{"compound": "RbNp2Cl8", "space_group": "P-1", "method": "r2SCAN+U", "Np 6d contribution to N(EF) in states per eV per Np atom": 0.026, "Np 5f contribution to N(EF) in states per eV per Np atom": 2.22, "Cl 3p contribution to N(EF) in states per eV per Cl atom": 0.051}
{"compound": "Ca-In-Ga compound Ca2In3Ga2", "space_group": "C2/m, #12", "method": "r2SCAN", "Ca 3d contribution to N(EF) in states per eV per Ca atom": 0.42, "In 5s contribution to N(EF) in states per eV per In atom": 0.099, "In 5p contribution to N(EF) in states per eV per In atom": 0.37, "Ga 4s contribution to N(EF) in states per eV per Ga atom": 0.035, "Ga 4p contribution to N(EF) in states per eV per Ga atom": 0.35}